- Li<sub>7</sub>RhO<sub>6</sub> (R3): r2SCAN unit cell volume (hexagonal axes) 369.6 Å³, number of atoms in the cell 42